Computed values

At the DFT (PBEsol) level, a neutral native Ga interstitial (Ga_i) in GaBP2 (Pmc2_1) (32-atom supercell, referenced to the pure elements) (remark: doubtful) shows a formation energy of 3.45 eV.

According to r2SCAN meta-GGA, a neutral Al vacancy (V_Al) in Rh2AlB2 (Cmmm) (aluminum chemical potential at its upper limit) has a formation energy of 0.89 eV.

According to OFR2, a neutral Ge vacancy in Mg2AgGeTe4 (I-42m) (32-atom cell, from the pure elements) (remark: doubtful: it includes the strain energy of another functional's geometry) has a formation energy of 0.47 eV.

At the HSE06 hybrid DFT level, a neutral Cd antisite on the Hg site (Cd_Hg) (site 1 of 3) in MgCdHg6S8 (P-42m) (32-atom supercell, referenced to the pure elements) shows a formation energy of -1.07 eV.

At the r²SCAN+SOC level, a neutral Hf-on-Rh antisite (site 2 of 3) in La2HfRh4Ge3 (P-4m2) (30-atom cell, from the pure elements) (remark: doubtful: it includes the strain energy of another functional's geometry) shows a formation energy of 1.54 eV.

At the MS2 level, a neutral O vacancy (V_O) (site 1 of 8) in ordered Mg0.625Zn0.375O (P3m1) (48-atom supercell, referenced to the pure elements) (remark: doubtful: it includes the strain energy of another functional's geometry) shows a formation energy of 4.40 eV.

According to HSE06 hybrid DFT, a neutral Nb antisite on the Ta site (Nb_Ta) in TaNb4Ge3 (C2/c) (32-atom supercell, referenced to the pure elements) (remark: doubtful: it includes the strain energy of another functional's geometry) has a formation energy of -0.18 eV.

At the r²SCAN+rVV10 level, a neutral Cd vacancy in Ag2CdSnSe2S2 (Fmm2) (Cd-rich) shows a formation energy of 2.49 eV.

According to DFT-LDA, a neutral K-on-Rb antisite in Cs4RbKSb2 (P-6m2) (32-atom cell, from the pure elements) (remark: doubtful: it includes the strain energy of another functional's geometry) has a formation energy of 0.01 eV.

According to BEEF-vdW, a neutral native Sn interstitial (Sn_i) in BaCuSn (P-6m2) (24-atom supercell, referenced to the pure elements) (remark: doubtful: it includes the strain energy of another functional's geometry) has a formation energy of 0.41 eV.

At the r2SCAN meta-GGA level, a neutral Si vacancy (V_Si) in Hf3SiO8 (I-42m) (silicon chemical potential at its upper limit) shows a formation energy of 12.77 eV.

At the r2SCAN meta-GGA level, a neutral Y antisite on the Ta site (Y_Ta) in Y2Ta2C3 (P-1) (35-atom supercell, referenced to the pure elements) shows a formation energy of 1.08 eV.

At the r2SCAN meta-GGA level, a neutral O vacancy (V_O) in Bi2W2O9 (Pbcn) (oxygen chemical potential at its upper limit) shows a formation energy of 3.89 eV.

At the MACE-MPA-0 (machine-learned potential) level, a neutral Zr vacancy (V_Zr) (site 2 of 3) in YZr5N6 (C2/m) (36-atom supercell, referenced to the pure elements) shows a formation energy of 2.91 eV.

According to r2SCAN meta-GGA, a neutral Sr vacancy (V_Sr) in SrRh6Sn3Sb (P-6m2) (strontium chemical potential at its upper limit) has a formation energy of 3.16 eV.

At the optB88-vdW level, a neutral Ba vacancy (site 1 of 2) in Ba3LaSn2O9 (P-3m1) (30-atom cell, from the pure elements) (remark: doubtful: it includes the strain energy of another functional's geometry) shows a formation energy of 9.86 eV.

At the r²SCAN+rVV10 level, a neutral Se vacancy (V_Se) in ordered ZnTe0.5Se0.5 (P3m1) (selenium chemical potential at its upper limit) shows a formation energy of 3.90 eV.

According to r2SCAN meta-GGA, a neutral O vacancy (V_O) in Ca3Sc2Si3O12 (Ia-3d) (oxygen chemical potential at its upper limit) has a formation energy of 6.48 eV.

At the r2SCAN meta-GGA level, a neutral Si vacancy (V_Si) in CrB-type ZrSi (silicon chemical potential at its upper limit) shows a formation energy of 2.84 eV.